Simulation summary

r2SCAN meta-GGA gives tetragonal Hf$_3$Ru$_2$Cu [P4/mmm] a plasma frequency of 4.07 eV, a rms Fermi velocity of 4.72 ×10⁵ m/s, a resistivity times mean free path of 15.3 ×10⁻¹⁶ Ω m², a lowest plasma frequency of 3.47 eV, a highest plasma frequency of 4.35 eV and a resistivity times mean free path along best axis of 13.7 ×10⁻¹⁶ Ω m².

r2SCAN meta-GGA gives Cu2TeS [R3m] a plasma frequency of 4.96 eV, a rms Fermi velocity of 4.85 ×10⁵ m/s, a resistivity times mean free path of 10.1 ×10⁻¹⁶ Ω m², a lowest plasma frequency of 4.21 eV, a highest plasma frequency of 5.29 eV and a resistivity times mean free path along best axis of 9.02 ×10⁻¹⁶ Ω m².

r2SCAN meta-GGA predicts that Heusler DyPd₂Sn has a plasma frequency of 4.61 eV, a rms Fermi velocity of 5.83 ×10⁵ m/s and a resistivity times mean free path of 14.3 ×10⁻¹⁶ Ω m².

r2SCAN meta-GGA gives trigonal Ba$_3$Lu$_2$TcO$_9$ [P$\bar{3}$m1] a plasma frequency of 0.26 eV, a rms Fermi velocity of 0.72 ×10⁵ m/s, a resistivity times mean free path of 573 ×10⁻¹⁶ Ω m², a lowest plasma frequency of 0.19 eV, a highest plasma frequency of 0.29 eV and a resistivity times mean free path along best axis of 473 ×10⁻¹⁶ Ω m².